Simulation summary

MgAsS3 (C2/m) | r²SCAN+rVV10 | nearest neighbours (As–S) 2.16 Å | nearest neighbours (Mg–S) 2.63 Å
Ga₂Nb₃TiC₂ (#156) | DFT (r2SCAN) | nearest neighbours (Ti–C) 2.11 Å | nearest neighbours (Nb–C) 2.18 Å | nearest neighbours (Ti–Ga) 2.80 Å | nearest neighbours (Nb–Ga) 2.83 Å
Pd₂CuO₄ (#227) | DFT (r2SCAN) | nearest neighbours (Cu–O) 1.99 Å | nearest neighbours (Pd–O) 2.08 Å
GeSiS₃ (#14) | r²SCAN+rVV10 | nearest neighbours (Si–S) 2.10 Å | nearest neighbours (Ge–S) 2.41 Å
Ga₃Zn₃Zr₂ (#47) | DFT (r2SCAN) | nearest neighbours (Zn–Zn) 2.79 Å | nearest neighbours (Zn–Ga) 2.81 Å | nearest neighbours (Zr–Ga) 2.82 Å
PaLiKCl₆ (#163) | r²SCAN+rVV10 | nearest neighbours (Li–Cl) 2.58 Å | nearest neighbours (Pa–Cl) 2.65 Å | nearest neighbours (K–Cl) 3.08 Å
TlMnNpBr6 (P-31c) | r²SCAN+U+rVV10 | nearest neighbours (Mn–Br) 2.70 Å | nearest neighbours (Np–Br) 2.90 Å | nearest neighbours (Tl–Br) 3.26 Å
K2GeTe5 (I4/mcm) | r²SCAN+rVV10 | nearest neighbours (Ge–Te) 2.63 Å | nearest neighbours (Te–Te) 3.02 Å | nearest neighbours (K–Te) 3.49 Å